Calculated properties

formula  symmetry  system  theory  remark  result  measured
lead terbium iodide (PbTb2I2)  P-3m1  -  r²SCAN+rVV10  -  mass per unit volume 7.27 g cm⁻³; E<sub>hull</sub> (compound itself excluded from the hull) -30 meV per atom  -
LiCdBi  Pnma  -  r²SCAN+rVV10  -  mass per unit volume 7.22 g cm⁻³; E<sub>hull</sub> (compound itself excluded from the hull) 54 meV per atom; atomization energy per atom 2.10 eV atom⁻¹; density of states at the Fermi level 0.04 per eV per atom  -
Mn3Ge  I4mm  -  r2SCAN meta-GGA  -  mass per unit volume 7.16 g cm⁻³  -
trigonal HfTi<sub>2</sub>C<sub>3</sub>  P-3m1  -  r2SCAN meta-GGA  -  mass per unit volume 7.85 g cm⁻³; E<sub>hull</sub> (compound itself excluded from the hull) 43 meV per atom; atomization energy per atom 7.40 eV atom⁻¹; density of states at the Fermi level 0.13 per eV per atom  -
triclinic TaBF<sub>8</sub>  P-1  -  r²SCAN+rVV10  -  mass per unit volume 4.47 g cm⁻³; E<sub>hull</sub> (compound itself excluded from the hull) 4 meV per atom; atomization energy per atom 5.47 eV atom⁻¹  -
W3Si4  I4/mmm  -  r2SCAN meta-GGA  -  mass per unit volume 11.46 g cm⁻³; E<sub>hull</sub> (compound itself excluded from the hull) -3 meV per atom; atomization energy per atom 6.35 eV atom⁻¹; density of states at the Fermi level 0.15 per eV per atom  -
rhombohedral Y<sub>4</sub>Ni<sub>3</sub>Pb<sub>4</sub>  R3  -  r2SCAN meta-GGA  -  mass per unit volume 8.46 g cm⁻³; E<sub>hull</sub> (compound itself excluded from the hull) 228 meV per atom; atomization energy per atom 4.10 eV atom⁻¹; density of states at the Fermi level 0.60 per eV per atom  -
monoclinic As<sub>2</sub>Te<sub>2</sub>Se  P2<sub>1</sub>/c  -  r²SCAN+rVV10  -  mass per unit volume 5.55 g cm⁻³; atomization energy per atom 2.79 eV atom⁻¹  -
trigonal Bi<sub>2</sub>MgCd<sub>2</sub>Br<sub>12</sub>  P-31m  -  r2SCAN meta-GGA  -  mass per unit volume 4.81 g cm⁻³; atomization energy per atom 2.50 eV atom⁻¹  -
non-crystalline GeAsTe (atomic ratio Ge:As:Te = 24:20:56)  -  -  r²SCAN+rVV10  a learned potential made the glass  mass density ρ<sub>m</sub> 5.261 g cm⁻³; Young's modulus of elasticity 20.914 GPa; average coordination number Z 2.723; average bond length 2.627 Å; per-atom formation energy 0.070 eV atom⁻¹  -
tetragonal UIrSi<sub>3</sub>  I4mm  -  r2SCAN meta-GGA  -  mass per unit volume 9.96 g cm⁻³  -
hexagonal BeB<sub>2</sub>C<sub>2</sub>  P6<sub>3</sub>/mmc  -  r2SCAN meta-GGA  -  mass per unit volume 2.33 g cm⁻³; atomization energy per atom 6.41 eV atom⁻¹  -
hexagonal ZrCrAs<sub>2</sub>  P6<sub>3</sub>mc  -  r2SCAN meta-GGA  -  mass per unit volume 6.55 g cm⁻³; E<sub>hull</sub> (compound itself excluded from the hull) 50 meV per atom; atomization energy per atom 4.54 eV atom⁻¹; density of states at the Fermi level 0.30 per eV per atom  -
trigonal LiLaTe<sub>2</sub>  P3m1  -  r²SCAN+rVV10  -  mass per unit volume 4.83 g cm⁻³; E<sub>hull</sub> (compound itself excluded from the hull) 54 meV per atom; atomization energy per atom 4.26 eV atom⁻¹  -
SrHfSb  I4/mmm  -  r2SCAN meta-GGA  -  mass per unit volume 7.330 g cm⁻³; nearest-neighbor distance averaged over all atoms 3.125 Å; lattice parameter along the a axis 4.450 Å; lattice constant c 17.75 Å; average Hf-site bond length (8 nearest neighbors) 3.094 Å  -
cubic AuSnSb  P2<sub>1</sub>3  +2% equibiaxial strain in (001)  r2SCAN meta-GGA  -  mass per unit volume 9.467 g cm⁻³; nearest-neighbor distance averaged over all atoms 2.792 Å; shortest Sb–neighbor distance in the first coordination shell 2.789 Å; distance from Sb to its farthest first-shell neighbor 2.898 Å; strain perpendicular to the (001) plane -1.369 %  -
non-crystalline Si<sub>21.7</sub>Bi<sub>9.3</sub>Ga<sub>4.6</sub>O<sub>64.3</sub>  -  -  r²SCAN+rVV10  a learned potential made the glass  mass density ρ<sub>m</sub> 4.399 g cm⁻³; Young's modulus of elasticity 58.485 GPa; average number of nearest neighbors per cation 4.261; average bond length 1.850 Å; per-atom formation energy -2.466 eV atom⁻¹  -
hexagonal SiO<sub>2</sub> (silicon dioxide)  P6/mcc  -  r2SCAN meta-GGA  -  mass per unit volume 2.33 g cm⁻³; E<sub>hull</sub> (compound itself excluded from the hull) 30 meV per atom; atomization energy per atom 6.44 eV atom⁻¹  SiO2 (amorphous, fused quartz): density 2200 kg/m³ (298 K); SiO2 (phase not stated): cohesive energy 6.43 eV per atom (heats of formation)
inverse spinel NFO  P4<sub>1</sub>22  -  r²SCAN+U  -  mass per unit volume 5.34 g cm⁻³; E<sub>hull</sub> (compound itself excluded from the hull) -32 meV per atom  NiFe2O4 (spinel, Fd-3m): density 5.38 g/cm³ (298 K)
orthorhombic NiPt<sub>3</sub>  Pmmm  -  r2SCAN meta-GGA  -  mass per unit volume 18.64 g cm⁻³; nearest-neighbor distance averaged over all atoms 2.674 Å; lattice parameter along the a axis 2.741 Å; lattice constant b 3.804 Å; lattice constant c 5.504 Å; average Pt-site bond length (12 nearest neighbors) 2.735 Å  -
orthorhombic YMgAlGeO<sub>6</sub>  Ibca  -  r2SCAN meta-GGA  -  mass per unit volume 4.67 g cm⁻³; E<sub>hull</sub> (compound itself excluded from the hull) 39 meV per atom; atomization energy per atom 6.01 eV atom⁻¹  -
non-crystalline SbSe (atomic ratio Sb:Se = 5:95)  -  -  r²SCAN+rVV10  a learned potential made the glass  mass density ρ<sub>m</sub> 4.295 g cm⁻³; Young's modulus of elasticity 11.7 GPa; average coordination number Z 2.07; average bond length 2.402 Å; per-atom formation energy 0.0658 eV atom⁻¹  -
monoclinic Rb<sub>2</sub>Na<sub>2</sub>Pb<sub>4</sub>SbAs<sub>3</sub>  Cm  -  GGA-PBEsol  -  mass per unit volume 5.954 g cm⁻³; nearest-neighbor distance averaged over all atoms 2.943 Å; lattice parameter along the a axis 24.93 Å; lattice constant b 4.345 Å; lattice constant c 7.510 Å; conventional unit-cell parameter β 107.3 deg  -
non-crystalline La–Zr–O–N (29.3 at.% La, 12 at.% Zr, 40.5 at.% O and 18.2 at.% N)  -  -  r²SCAN+rVV10  a learned potential made the glass  mass density ρ<sub>m</sub> 5.988 g cm⁻³; Young's modulus of elasticity 76.472 GPa; average number of nearest neighbors per cation 5.850; average bond length 2.383 Å; per-atom formation energy -2.966 eV atom⁻¹  -